DFT results

r²SCAN run on AuNb4C2S (space group P-6m2, #187) finished: mean atoms-in-molecules (AIM) charge on Nb = 1.54 e, mean atoms-in-molecules (AIM) charge on Au = -1.10 e, mean atoms-in-molecules (AIM) charge on C = -1.90 e, mean atoms-in-molecules (AIM) charge on S = -1.27 e
r²SCAN run on RhCo8Se8 (space group Fm-3m, #225) finished: bulk modulus B_0 = 72 GPa
HSE06 + spin-orbit coupling run on ZrOSe (space group P213), electrons finished: Seebeck coefficient S at T = 600 K and doping concentration 1e+18 cm⁻³ = -724 μV/K, Seebeck coefficient S at T = 600 K and doping concentration 1e+19 cm⁻³ = -526 μV/K, Seebeck coefficient S at T = 600 K and doping concentration 1e+20 cm⁻³ = -329 μV/K, Seebeck coefficient S at T = 600 K and doping concentration 1e+21 cm⁻³ = -144 μV/K
r²SCAN+rVV10 run on UAuRbSe2S (space group C2/m, #12) finished: energy separation to the next valence band of the same spin = 0.02 eV
r²SCAN+U run on FeNi2O4 (space group Fd-3m, #227) finished: logarithmic derivative of the magnetic moment with respect to volume = 0.45, bulk modulus = 194 GPa
r²SCAN run on Zr4Pt2N (space group Fd-3m), neutral N vacancy, N-rich finished: E_f (unrelaxed) = 4.79 eV, change in total magnetic moment = 0.0 μ_B
r²SCAN+rVV10 run on Tl2CuAuCl6 (space group I4/mmm) finished: Tl-site V_zz = 1.77 ×10²¹ V/m², η of the EFG at Tl = 0.00, Cu-site V_zz = -4.10 ×10²¹ V/m², η of the EFG at Cu = 0.00, unsigned quadrupole coupling constant (QCC) of Cu = 21.8 MHz, highest pure quadrupole resonance frequency of copper = 10.9 MHz
r²SCAN0 run on BiLaNa2TeS3 (space group Pm, #6), under uniaxial strain of +0.5% in the [001] direction finished: calculated band-gap energy = 3.25 eV